{"formula": "trigonal Cd2O3Sr", "sg": "P-3m1", "xc": "DFT (PBEsol)", "unit-cell volume (Z = 1) [Å³]": 84.48}
{"formula": "Pd9CdIn2", "sg": "P-3m1", "xc": "DFT-LDA", "unit-cell volume [Å³]": 182.6, "number of formula units Z": 1}
{"formula": "rhombohedral BiKSeTe", "sg": "R3m", "xc": "DFT (PBEsol)", "unit-cell volume (hexagonal axes, 12 atoms) [Å³]": 393.2}
{"formula": "rutile titanium dioxide", "sg": "P42/mnm", "xc": "Buckingham (force field)", "unit-cell volume [Å³]": 60.73, "number of atoms in the cell": 6}
{"formula": "monoclinic ordered In0.5Ga0.5Se0.75Te0.25", "sg": "Pm", "xc": "PBE+D3(BJ)", "unit-cell volume (8 atoms) [Å³]": 224.8}
{"formula": "cubic Os4Sc11", "sg": "Fm-3m", "xc": "r2SCAN meta-GGA", "unit-cell volume (120 atoms) [Å³]": 2370}
{"formula": "CaAgSeBr", "sg": "R-3m", "xc": "rVV10", "unit-cell volume (hexagonal axes) [Å³]": 649.4, "number of formula units Z": 6, "volume per atom [Å³]": 27.06}
{"formula": "orthorhombic F2O5Si3", "sg": "Ama2", "xc": "r2SCAN meta-GGA", "unit-cell volume [Å³]": 922.0, "number of formula units Z": 4}
{"formula": "hexagonal F2HLi6N6Tc3", "sg": "P63/mmc", "xc": "HSE06 hybrid DFT", "unit-cell volume (Z = 2) [Å³]": 306.7}
{"formula": "monoclinic GaGeNp", "sg": "Cc", "xc": "r2SCAN meta-GGA", "unit-cell volume [Å³]": 259.3, "number of atoms in the cell": 12}
{"formula": "LaYPb6", "sg": "Fm-3m", "xc": "r2SCAN meta-GGA", "unit-cell volume (32 atoms) [Å³]": 945.6}
{"formula": "hexagonal CuSb3Ti5", "sg": "P63/mcm", "xc": "r2SCAN meta-GGA", "unit-cell volume [Å³]": 314.6, "number of atoms in the cell": 18}
{"formula": "IrAl2Si2", "sg": "C2/m", "xc": "r2SCAN meta-GGA", "unit-cell volume [Å³]": 309.6, "number of atoms in the cell": 20, "volume per atom [Å³]": 15.48}
{"formula": "trigonal F6NiSrZn", "sg": "P-31c", "xc": "r²SCAN+U", "unit-cell volume (18 atoms) [Å³]": 252.2, "volume per atom [Å³]": 14.01}
{"formula": "RhAsSe", "sg": "P213", "xc": "r²SCAN+rVV10", "unit-cell volume (Z = 4) [Å³]": 210.5}
{"formula": "GaAl6As7", "sg": "I-4m2", "xc": "DFT (PBEsol)", "unit-cell volume [Å³]": 639.0, "number of formula units Z": 2}
{"formula": "hexagonal GeMn3", "sg": "P63/mmc", "xc": "PBE0", "unit-cell volume [Å³]": 130.3, "number of formula units Z": 2}
{"formula": "CuGaCrSe4", "sg": "P4122", "xc": "r2SCAN meta-GGA", "unit-cell volume [Å³]": 575.4, "number of atoms in the cell": 28, "volume per atom [Å³]": 20.55}
{"formula": "monoclinic CoCu4S7Si2", "sg": "C2", "xc": "HSE06 hybrid DFT", "remark": "not the ground state", "unit-cell volume (28 atoms) [Å³]": 503.4}
{"formula": "tetragonal Be2MnNi2", "sg": "P4/mmm", "xc": "r2SCAN meta-GGA", "unit-cell volume [Å³]": 193.2, "number of formula units Z": 4}
{"formula": "orthorhombic ordered Ba0.5Sr0.5CoGaSn2", "sg": "Amm2", "xc": "PET-OMat-S (machine-learned potential)", "unit-cell volume [Å³]": 478.4, "number of atoms in the cell": 20}
{"formula": "monoclinic AgLa2Sn2", "sg": "C2/m", "xc": "r2SCAN meta-GGA", "unit-cell volume (Z = 4) [Å³]": 574.2, "volume per atom [Å³]": 28.71}
{"formula": "trigonal CrN3TiV", "sg": "P-3m1", "xc": "DFT (PBEsol)", "unit-cell volume [Å³]": 105.3, "number of formula units Z": 2}
{"formula": "monoclinic C17H16O3", "sg": "Pc", "xc": "r²SCAN+rVV10", "unit-cell volume (Z = 2) [Å³]": 631.4}